Calculations on H1 Mn2 O4 (Pmn21) with r2SCAN+U yield a unit cell volume of 130.6 Å³, a number of formula units Z of 2 and a volume per atom of 9.330 Å³.

Calculations on Al2 Te4 Zr1 (R3m) with rev-vdW-DF2 yield a unit cell volume (hexagonal axes, 21 atoms) of 628.1 Å³.

With SevenNet-0 (machine-learned potential), we obtain for Cu1 Sr1 (Cmcm) a volume of the conventional unit cell of 227.0 Å³, a number of atoms in the cell of 8 and a volume per atom of 28.37 Å³.

With r2SCAN, we obtain for Fe12 P7 Y2 (P-6) a cell volume V of 265.0 Å³, a number of formula units Z of 1 and a volume per atom of 12.62 Å³.